## hexagonal Zr6CrAl2 (P-62m)
DFT (r2SCAN) results
ΔE_hull: 80 meV per atom
cohesive energy (E_coh): 5.17 eV/atom
density of states at the Fermi energy: 0.84 per eV per atom
Sommerfeld constant without mass enhancement: 17.91 mJ/(mol K²)
ρ: 5.75 g cm⁻³

## tetragonal Y2RuZn (P4/mmm)
DFT (r2SCAN) results
ΔE_hull: 0.0 meV per atom
cohesive energy (E_coh): 4.40 eV/atom
density of states at the Fermi energy: 0.63 per eV per atom
Sommerfeld constant without mass enhancement: 5.92 mJ/(mol K²)
ρ: 6.75 g cm⁻³

## ScCo2RhC (P4/mmm)
DFT (r2SCAN) results
ΔE_hull: 150 meV per atom
cohesive energy (E_coh): 5.59 eV/atom
density of states at the Fermi energy: 0.19 per eV per atom
Sommerfeld constant without mass enhancement: 2.25 mJ/(mol K²)
ρ: 7.65 g cm⁻³

## rhombohedral Pd3Se4 (R-3m)
r²SCAN+rVV10 results
ΔE_hull: 67 meV per atom
cohesive energy (E_coh): 3.74 eV/atom
density of states at the Fermi energy: 0.36 per eV per atom
Sommerfeld constant without mass enhancement: 5.88 mJ/(mol K²)
ρ: 7.74 g cm⁻³

## orthorhombic ordered MgIn1.5Ga0.5 (Pmm2)
DFT (r2SCAN) results
ΔE_hull: 73 meV per atom
cohesive energy (E_coh): 2.30 eV/atom
density of states at the Fermi energy: 0.42 per eV per atom
Sommerfeld constant without mass enhancement: 2.94 mJ/(mol K²)
ρ: 5.57 g cm⁻³

## trigonal CoNi3Cu2 (P-3m1)
DFT (r2SCAN) results
ΔE_hull: 59 meV per atom
cohesive energy (E_coh): 4.36 eV/atom
density of states at the Fermi energy: 0.95 per eV per atom
Sommerfeld constant without mass enhancement: 13.50 mJ/(mol K²)
ρ: 9.19 g cm⁻³

## orthorhombic CePdSn (Pnma)
DFT (r2SCAN) results
ΔE_hull: 0.0 meV per atom
cohesive energy (E_coh): 4.71 eV/atom
density of states at the Fermi energy: 0.84 per eV per atom
Sommerfeld constant without mass enhancement: 5.91 mJ/(mol K²)
ρ: 8.51 g cm⁻³
spin-orbit-corrected formation energy per atom: -0.928 eV/atom

## monoclinic HfTi2Ni2Pd2As4 (Pm)
DFT (r2SCAN) results
ΔE_hull: 36 meV per atom
cohesive energy (E_coh): 4.82 eV/atom
density of states at the Fermi energy: 0.13 per eV per atom
Sommerfeld constant without mass enhancement: 3.3 mJ/(mol K²)
ρ: 8.48 g cm⁻³
spin-orbit-corrected formation energy per atom: -0.754 eV/atom

## Ba3Ru2O7 (Cmmm)
r²SCAN+rVV10 results
ΔE_hull: 65 meV per atom
cohesive energy (E_coh): 5.54 eV/atom
density of states at the Fermi energy: 0.17 per eV per atom
Sommerfeld constant without mass enhancement: 4.8 mJ/(mol K²)
ρ: 7.02 g cm⁻³

## tetragonal CaHf2Rh3 (P4/mmm)
DFT (r2SCAN) results
ΔE_hull: 0.0 meV per atom
cohesive energy (E_coh): 6.03 eV/atom
density of states at the Fermi energy: 0.51 per eV per atom
Sommerfeld constant without mass enhancement: 7.20 mJ/(mol K²)
ρ: 10.63 g cm⁻³
spin-orbit-corrected formation energy per atom: -0.846 eV/atom

## orthorhombic LaGaN (Cmcm)
DFT (r2SCAN) results
ΔE_hull: 76 meV per atom
cohesive energy (E_coh): 4.96 eV/atom
density of states at the Fermi energy: 0.23 per eV per atom
Sommerfeld constant without mass enhancement: 1.59 mJ/(mol K²)
ρ: 6.75 g cm⁻³

## SrPd4SnAs2 (P4/mmm)
DFT (r2SCAN) results
ΔE_hull: 51 meV per atom
cohesive energy (E_coh): 4.07 eV/atom
density of states at the Fermi energy: 0.39 per eV per atom
Sommerfeld constant without mass enhancement: 7.28 mJ/(mol K²)
ρ: 8.28 g cm⁻³
spin-orbit-corrected formation energy per atom: -0.668 eV/atom

## orthorhombic YAu4Al2 (Pnma)
DFT (r2SCAN) results
ΔE_hull: 41 meV per atom
cohesive energy (E_coh): 4.19 eV/atom
density of states at the Fermi energy: 0.39 per eV per atom
Sommerfeld constant without mass enhancement: 6.51 mJ/(mol K²)
ρ: 11.76 g cm⁻³
spin-orbit-corrected formation energy per atom: -0.646 eV/atom

## monoclinic Ag4SbSe4 (C2/m)
r²SCAN+rVV10 results
ΔE_hull: 69 meV per atom
cohesive energy (E_coh): 3.02 eV/atom
density of states at the Fermi energy: 0.31 per eV per atom
Sommerfeld constant without mass enhancement: 6.66 mJ/(mol K²)
ρ: 7.21 g cm⁻³
spin-orbit-corrected formation energy per atom: -0.094 eV/atom

## cubic PdZn7 (Fm-3m)
DFT (r2SCAN) results
ΔE_hull: 45 meV per atom
cohesive energy (E_coh): 1.97 eV/atom
density of states at the Fermi energy: 0.20 per eV per atom
Sommerfeld constant without mass enhancement: 3.84 mJ/(mol K²)
ρ: 8.42 g cm⁻³

## orthorhombic La3NiZn2 (Pnma)
DFT (r2SCAN) results
ΔE_hull: 13 meV per atom
cohesive energy (E_coh): 3.53 eV/atom
density of states at the Fermi energy: 0.81 per eV per atom
Sommerfeld constant without mass enhancement: 11.46 mJ/(mol K²)
ρ: 6.63 g cm⁻³